Simulation summary

At the r2SCAN+rVV10 level, α-Sn3Co shows a modulus of elasticity in shear of 50.5 GPa and a Young's modulus of 121 GPa. In experiments on Sn3Co (phase not stated), the Young's modulus is 98.5 GPa.
At the r2SCAN+U level, MgFeAlO4 (space group P4122) shows a vibrational free energy F_vib at T = 50 K of 78 meV per atom, a vibrational free energy F_vib at T = 100 K of 78 meV per atom, a vibrational free energy F_vib at T = 200 K of 73 meV per atom, a vibrational free energy F_vib at T = 298 K of 62 meV per atom, a vibrational free energy F_vib at T = 600 K of -5 meV per atom and a vibrational free energy F_vib at T = 1000 K of -149 meV per atom.
At the HSE06 + spin-orbit coupling level, electron transport in C20H12FeN8Pd (space group P-1, No. 2) (remark: The electrons are so heavy that they may hop rather than move in bands, which the calculation assumes) shows an absolute Seebeck coefficient S(T = 300 K) at doping level N = 1e+18 cm⁻³ of -735 uV/K, an absolute Seebeck coefficient S(T = 300 K) at doping level N = 1e+19 cm⁻³ of -536 uV/K, an absolute Seebeck coefficient S(T = 300 K) at doping level N = 1e+20 cm⁻³ of -336 uV/K and an absolute Seebeck coefficient S(T = 300 K) at doping level N = 1e+21 cm⁻³ of -124 uV/K.
According to r2SCAN shifted to the HSE06 gap, K5CuO2(CO3) (space group Aem2) has a static refractive index n(0) of 1.62, an ion-clamped dielectric constant of 2.62, an optical constant n at 589 nm of 1.67, a static electronic birefringence of 0.023, a 589 nm birefringence of 0.025 and a threshold energy for direct absorption of 1 per micrometer of 2.98 eV.
At the r2SCAN meta-GGA level, CaGe4O9 (space group C2, No. 5) (T/K = 600) shows a κ_L along a in a single 100 nm grain of 2.1 W m-1 K-1, a single-grain lattice thermal conductivity κ_l (b axis, 100 nm grain) of 1.6 W m-1 K-1 and a grain-interior phonon thermal conductivity parallel to c at 100 nm grain size of 3.7 W m-1 K-1.
According to r2SCAN with HSE06 band edges, Cl vacancy in SrHg2O2Cl2 (space group P21/c) (site 4e at 0.46 0.6 0.11) has an unpaired electron number in the q = +1 state of 0.00, an unpaired electron number in the q = 0 state of 1 and an unpaired electron number in the q = -1 state of 0.00.
At the r2SCAN+rVV10 level, Na2K4AsP (space group P-6m2, No. 187) shows a formation enthalpy of -0.47 eV atom⁻¹.
At the r2SCAN meta-GGA level, D022 Pd3V (space group I4/mmm, No. 139) shows a real part of the relative permittivity at 633 nm of -5.0 and an imaginary part of the dielectric function at 633 nm of 26.